Computed values

| Compound | Space group | System | Method | Remark | Result |
|---|---|---|---|---|---|
| Co₄IrNi₃ | C222 | - | PBEsol | doubtful: it relaxed to a cell whose proportions differ from the given one's by over 8% | computed band gap E_g 0.00 eV |
| Mo₂InKO₈ | Pnma | - | r2SCAN | - | average electron effective mass 4.10 m₀ |
| Mg4Cd3Hg3S2Se8 | Pm | - | WC | - | average electron effective mass 0.06 m₀ |
| Ac2PuN4 | I4/mmm | - | r2SCAN | - | computed band gap E_g 0.00 eV |
| B1 MgSe | - | P = 1.5 GPa | PET-OMAD-S (machine-learned potential) | - | average lattice thermal conductivity at 300 K 12.59 W/(m·K); κ_l,avg (300 K, no isotope scattering) 13.04 W/(m·K) |
| Hg₃Be₂S₄Se | Imm2 | - | HSE06 | - | ΔH_f -0.49 eV/atom |
| W₃Ge | Pm3̄n | - | r2SCAN | - | unscreened plasma frequency 5.90 eV; r.m.s. Fermi speed 6.93 ×10⁵ m/s; bulk resistivity × electron mean free path 9.97 ×10⁻¹⁶ Ω m² |
| LaY2In6 | P6/mmm | (10-10) surface, 14.7 Å film | MS-PBEl | doubtful | density of states within about 0.2 eV of the Fermi energy 0.575 states/eV per atom |
| CoFeZr₆ | Amm2 | - | r2SCAN | - | incompressibility 100 GPa |
| BiNiSbO6 | P42nm | 121Sb Mössbauer spectrum | r2SCAN | - | Sb IS vs. InSb 7.87 mm/s; Sb quadrupole coupling constant 2.31 mm/s; V_zz at the Sb nucleus -5.26 ×10²¹ V/m²; EFG asymmetry parameter η at the Sb site 0.23 |
| AlCu | Pm3̄m | (001) biaxial strain, ε = +0.8% | HSE06 | - | density of states within about 0.2 eV of the Fermi energy 0.292 states/eV per atom; mean carrier speed at the Fermi energy 8.983 10⁵ m/s; average of the two in-plane principal stresses (tension taken as positive) 0.428 GPa |
| AuPd₄Mg | Cmmm | - | r2SCAN | - | elastic modulus c11 194 GPa; elastic modulus c12 133 GPa; elastic modulus c13 130 GPa; elastic modulus c22 194 GPa; elastic modulus c23 142 GPa; elastic modulus c33 188 GPa |
| PtTi₃N | Pmmm | - | r2SCAN | - | crystallographic density D_x 8.654 g/cm3; mean nearest-neighbor separation 2.199 Å; lattice constant a 2.919 Å; unit-cell parameter b 3.987 Å; c-axis lattice parameter 5.816 Å; ⟨d_NN⟩ (Ti site, 2-fold coordination) 2.050 Å |
| cubic Sc₂O₃ | Ia3̄ | - | r2SCAN | - | V_zz at the O nucleus 1.48 ×10²¹ V/m²; EFG asymmetry parameter η at the O site 0.69; O NQCC (absolute value) 0.913 MHz; highest-frequency O NQR line 0.255 MHz |
| ReW₃O₁₂ | Cm | - | rSCAN | - | density of states within about 0.4 eV of the Fermi energy 0.121 states/eV per atom |
| Ir₆FeMg | P4/mmm | - | r2SCAN | - | largest sphere-integrated spin magnetisation 3.21 Bohr magnetons |